1. AgAuSb₄ (P2₁/c): r²SCAN+rVV10 hyperbolic bandwidth 0.00 eV, absorptive part ε2 of the interband dielectric function averaged from 800 to 2500 nm 41
2. Li₂TlCa₄InO₈ (I4mm), gap: HSE06, wavelength: 589, thickness: 500: r²SCAN+rVV10 computed Kane energy EP of the lowest direct interband transition 0.22 eV
3. KMoS (P6₃/m): r²SCAN, from the Fermi surface mean plasma energy ħω_p 2.09 eV
4. α-bismuth ferrite: r²SCAN+U crystal density 8.29 g cm⁻³, E_compound − E_competing phases 4 meV/atom [expt.: density 8.33 g/cm³ (rhombohedral R3c, powder, X-ray density, XRD Rietveld)]